Calculated properties

Formula & Symmetry & Method & Remark & Result \\
\hline
orthorhombic zinc tin phosphide (ZnSnP$_{2}$) & Pna2$_{1}$ & r2SCAN+rVV10 & - & cell volume (16 atoms) 357.8 Å³ \\
rhombohedral AlScCO & R$\bar{3}$m & PBE0 & - & unit cell volume (hexagonal axes, 24 atoms) 277.0 Å³ \\
W3V & Cmmm & r²SCAN & - & unit cell volume (Z = 2) 122.1 Å³ \\
rhombohedral BeRb$_{3}$KP$_{2}$ & R3m & r2SCAN+D3(BJ)-ATM & - & volume of the conventional unit cell (hexagonal axes) 724.1 Å³; number of atoms in the cell 21 \\
tetragonal RhRu & P4/nmm & revTPSS & - & cell volume (4 atoms) 54.37 Å³ \\
hexagonal ReTiTe$_{4}$ & P$\bar{6}$m2 & rev-vdW-DF2 & - & conventional cell volume 157.7 Å³; number of atoms in the cell 6; volume per atom 26.29 Å³ \\
orthorhombic GaInTe$_{2}$ & I222 & r²SCAN & - & unit-cell volume 496.8 Å³; number of formula units Z 4 \\
triclinic AgCuBa$_{2}$O$_{8}$ & P1 & PBEsol & doubtful: it relaxed to a cell whose proportions differ from the given one's by over 8% & volume of the conventional unit cell (Z = 1) 179.3 Å³ \\